Calculated properties

Ti2Ga3(110) [P4/m], 17.6 Å film | DFT-PBEsol | work function φ 3.82 eV